DFT results

[r²SCAN+rVV10] cubic CaAuBi: density = 9.15 g/cm3, energy above the convex hull of competing phases = -94 meV per atom, cohesion energy = 3.65 eV/atom, electronic density of states at the Fermi level N(EF) = 0.09 per eV per atom